When half-Heusler ZrRhSb is calculated with r2SCAN meta-GGA, the cell volume V is 249.7 Å³, the number of formula units Z is 4 and the volume per atom is 20.80 Å³.

When orthorhombic HfZr₃P₃O [Immm] is calculated with r2SCAN meta-GGA, the cell volume (32 atoms) is 536.1 Å³.

When monoclinic Rb₂SnZn₂Te₄ [C2/m] is calculated with DFT-LDA, the unit-cell volume is 571.5 Å³, the number of atoms in the cell is 18 and the volume per atom is 31.75 Å³.

We ran PET-MAD-S 1.6 (machine-learned potential) on tetragonal WReO₆ [P4/mmm] and found that its unit-cell volume (8 atoms) is 107.3 Å³.

We ran DFT (PBEsol) on trigonal In₄B₂As₃Sb₃ [P3m1] and found that its unit-cell volume is 313.1 Å³, its number of formula units Z is 1 and its volume per atom is 26.09 Å³.

We ran PET-OMat-S (machine-learned potential) on trigonal InGaSb₂ [P3m1] and found that its volume of the conventional unit cell (4 atoms) is 133.5 Å³.

We ran vdW-DF-cx on InSnSb [F-43m] and found that its volume of the unit cell (12 atoms) is 375.0 Å³ and its volume per atom is 31.25 Å³.

We ran DFT (PBEsol) on Ge2BiSbS5 [Cm] and found that its cell volume is 417.8 Å³ and its number of formula units Z is 2.

When tetragonal U₂Fe₂Ga [P4/mbm] is calculated with PET-OMat-S (machine-learned potential), the cell volume is 165.5 Å³ and the number of atoms in the cell is 10.

When monoclinic Sr₃NF₃ [P2₁/m] is calculated with r2SCAN meta-GGA, the volume of the conventional unit cell (Z = 2) is 260.3 Å³.

We ran r2SCAN+rVV10 on tetragonal YNbSi [P4/nmm] and found that its unit cell volume (6 atoms) is 124.2 Å³.

When tetragonal LiIn₇Te₄Se₁₆ [I4̄] is calculated with r2SCAN+rVV10, the conventional cell volume is 1561 Å³ and the number of formula units Z is 2.

When monoclinic Cs₃RbCu₂P₂ [Pm] is calculated with DFT (PBEsol), the unit cell volume is 244.4 Å³ and the number of atoms in the cell is 8.

When tetragonal BaMg₂Pb₂ [P4/nmm] is calculated with r2SCAN meta-GGA, the conventional cell volume (10 atoms) is 305.6 Å³.

We ran r2SCAN+rVV10 on tetragonal CuPdTe₃ [P4/nmm] and found that its cell volume V is 238.5 Å³ and its number of atoms in the cell is 10.

When monoclinic Zn₂Sn₂PAs₃ [C2] is calculated with DFT (PBEsol), the conventional cell volume (16 atoms) is 388.5 Å³.